DFT results

We ran r2SCAN on Ta4Zn3 in P6/mmm (no spin) and found that its calculated density is 13.73 g/cm^3, its cohesive energy per atom is 5.31 eV per atom and its DOS at E_F is 0.369 per eV per atom.
When CaCu4O3 in Pmma is calculated with r2SCAN, the calculated density is 6.05 g/cm^3 and the DOS at E_F is 0.18 per eV per atom.
We ran r2SCAN on PdAuO2 in P2/m, monoclinic and found that its calculated density is 10.11 g/cm^3, its mean nearest-neighbor separation is 2.060 Å and its mean nearest-neighbour (NN) distance of gold for a coordination number of 4 is 2.154 Å.
When Cs4I3F in Pm-3m, cubic is calculated with r2SCAN, the calculated density is 3.557 g/cm^3, the mean nearest-neighbor separation is 3.788 Å, the a-axis lattice constant is 7.576 Å, the mean nearest-neighbour (NN) distance of fluorine for a coordination number of 6 is 3.788 Å and the mean nearest-neighbour (NN) distance of iodine for a coordination number of 6 is 3.788 Å.
We ran r2SCAN on Nb2Mo3Ni7P11S2 in P3m1 and found that its calculated density is 6.09 g/cm^3, its decomposition energy (negative if stable) is 31 meV/atom, its cohesive energy per atom is 4.89 eV per atom and its DOS at E_F is 0.29 per eV per atom.
We ran r2SCAN on Sc2Mg2N in P-3m1, trigonal and found that its calculated density is 2.70 g/cm^3, its decomposition energy (negative if stable) is 35 meV/atom, its cohesive energy per atom is 4.12 eV per atom and its DOS at E_F is 0.61 per eV per atom.
We ran r2SCAN+rVV10 on SnSe7 in P-3m1, trigonal and found that its calculated density is 5.61 g/cm^3, its decomposition energy (negative if stable) is 125 meV/atom and its cohesive energy per atom is 2.84 eV per atom.
We ran r2SCAN+rVV10 on Be(NO3)F in R32, rhombohedral and found that its calculated density is 1.31 g/cm^3, its decomposition energy (negative if stable) is 52 meV/atom and its cohesive energy per atom is 4.48 eV per atom.
We ran r2SCAN+rVV10 on AlSiTe3 in P-31m, trigonal and found that its calculated density is 4.97 g/cm^3, its decomposition energy (negative if stable) is -14 meV/atom and its cohesive energy per atom is 3.52 eV per atom.
We ran r2SCAN on CaZr2CN2 in P-3m1, trigonal and found that its calculated density is 5.49 g/cm^3, its decomposition energy (negative if stable) is 25 meV/atom, its cohesive energy per atom is 6.60 eV per atom and its DOS at E_F is 0.06 per eV per atom.
We ran r2SCAN on LaCrO4F in C2/m and found that its calculated density is 3.78 g/cm^3.
We ran r2SCAN on Zr2Ru3Sn in P-3m1, trigonal and found that its calculated density is 9.898 g/cm^3, its mean nearest-neighbor separation is 2.775 Å, its a-axis lattice constant is 4.567 Å, its unit cell dimension c is 5.614 Å and its average distance from the Zr site to its 8 nearest neighbors is 2.794 Å.
We ran a learned potential on non-crystalline Si–Mg–O–N (23.8 at.% Si, 18.7 at.% Mg, 40.3 at.% O and 17.3 at.% N) and found that its mass density (ρ) is 2.776 g/cm^3, its atomic number density is 83.274 atoms/nm³ and its mean cation co-ordination number is 4.350.
When non-crystalline Sr15Al13.4Si12.2O59.4 is calculated with r2SCAN+rVV10 (remark: a learned potential made the glass), the mass density (ρ) is 3.38 g/cm^3.
When Ag2Ga2STe3 in P3m1 is calculated with rVV10, the calculated density is 5.608 g/cm^3, the mean nearest-neighbor separation is 2.624 Å, the a-axis lattice constant is 4.111 Å, the unit cell dimension c is 15.58 Å and the average distance from the Ag site to its 4 nearest neighbors is 2.712 Å.
When Ga2Se5 in C2/c, monoclinic (no spin) is calculated with r2SCAN+rVV10, the calculated density is 5.06 g/cm^3 and the cohesive energy per atom is 3.27 eV per atom.
When non-crystalline Si28.8Mg6.8O64.4 is calculated with r2SCAN+rVV10 (remark: a learned potential made the glass), the mass density (ρ) is 2.423 g/cm^3, the modulus of elasticity is 75.033 GPa, the mean number of nearest neighbours around a cation is 4.107, the bond length averaged over all bonds is 1.709 Å and the formation energy per atom is -2.952 eV per atom.
When ThReCo in Imma is calculated with r2SCAN, the calculated density is 14.40 g/cm^3, the decomposition energy (negative if stable) is 49 meV/atom, the cohesive energy per atom is 6.14 eV per atom and the DOS at E_F is 0.70 per eV per atom.
When 2H-SiC is calculated with r2SCAN+rVV10, the calculated density is 3.23 g/cm^3, the decomposition energy (negative if stable) is -319 meV/atom and the cohesive energy per atom is 6.58 eV per atom. As measured, SiC (P63mc) has a density of 3.2 g/cm³ (2H wurtzite, single crystal, X-ray density, X-ray diffraction). As measured, SiC (zincblende, F-43m) has a cohesive energy of 6.15 eV per atom.
When GaSiO2 in C2, monoclinic is calculated with r2SCAN, the calculated density is 3.49 g/cm^3, the decomposition energy (negative if stable) is 69 meV/atom, the cohesive energy per atom is 5.49 eV per atom and the DOS at E_F is 0.05 per eV per atom.
When Cs4KBiTaO3 in Pca21, orthorhombic (no spin) is calculated with r2SCAN+rVV10, the calculated density is 4.33 g/cm^3, the cohesive energy per atom is 3.95 eV per atom and the DOS at E_F is 0.116 per eV per atom.
We ran r2SCAN+rVV10 on LaScC2 in P21/c, monoclinic and found that its calculated density is 5.00 g/cm^3, its decomposition energy (negative if stable) is 112 meV/atom, its cohesive energy per atom is 6.32 eV per atom and its DOS at E_F is 0.13 per eV per atom.
We ran r2SCAN on Mg2HgTe3 in P3m1, trigonal and found that its calculated density is 5.10 g/cm^3, its decomposition energy (negative if stable) is 8 meV/atom and its cohesive energy per atom is 2.55 eV per atom.
When PbTi2GeW2O12 in Pc, monoclinic is calculated with r2SCAN, the calculated density is 7.11 g/cm^3 and the cohesive energy per atom is 6.11 eV per atom.
We ran r2SCAN+rVV10 on amorphous Si36As22Ga9Se33 (remark: a learned potential made the glass) and found that its mass density (ρ) is 3.818 g/cm^3, its modulus of elasticity is 38.3 GPa, its mean number of nearest neighbours is 3.17, its bond length averaged over all bonds is 2.380 Å and its formation energy per atom is -0.169 eV per atom.
When Li5NbO4 in P21/m (no spin) is calculated with r2SCAN, the calculated density is 3.51 g/cm^3 and the cohesive energy per atom is 4.73 eV per atom.
When BaSnV2O7 in Pc, monoclinic is calculated with r2SCAN+rVV10, the calculated density is 4.54 g/cm^3, the decomposition energy (negative if stable) is 82 meV/atom and the cohesive energy per atom is 5.85 eV per atom.
We ran r2SCAN+rVV10 on CuInSn2SiN4 in P21/c and found that its calculated density is 6.31 g/cm^3, its decomposition energy (negative if stable) is 142 meV/atom and its cohesive energy per atom is 4.44 eV per atom.
We ran r2SCAN on Ca3Nb2O8 in C2/m, monoclinic and found that its calculated density is 3.701 g/cm^3, its mean nearest-neighbor separation is 1.968 Å, its a-axis lattice constant is 10.69 Å, its b lattice parameter is 6.763 Å, its unit cell dimension c is 5.805 Å and its lattice angle β of the conventional cell is 111.8 degrees. Measurements on Ca3Nb2O8 (phase not stated) find a density of 4.23 g/cm³.
When Ag2CuAsTe4 in I-42m, tetragonal is calculated with r2SCAN+rVV10, the calculated density is 6.13 g/cm^3, the decomposition energy (negative if stable) is 84 meV/atom, the cohesive energy per atom is 2.91 eV per atom and the DOS at E_F is 0.43 per eV per atom.
We ran HSE06+D3 on Hg4TeSe3 in Pmm2, orthorhombic and found that its calculated density is 8.22 g/cm^3 and its decomposition energy (negative if stable) is 8 meV/atom.
We ran r2SCAN on YTh3As4 in Pm-3m, cubic and found that its calculated density is 8.44 g/cm^3, its decomposition energy (negative if stable) is 7 meV/atom, its cohesive energy per atom is 5.83 eV per atom and its DOS at E_F is 0.49 per eV per atom.